First-principles data

r2SCAN with spin–orbit coupling gives cubic Mg4P6N12Se (I-43m) a VB split-off energy of 0.074 eV, a VB spin splitting of 0.00 meV and a spin splitting Δ_CB of 0.00 meV. r2SCAN meta-GGA gives orthorhombic NbMoNi6 (Pmm2) a volume-normalized absorption cross section of a small nanosphere in water (400–700 nm) of 7.4 μm²/μm³ and a volume-normalized absorption cross section of a small nanosphere in water (700–1350 nm) of 2.8 μm²/μm³.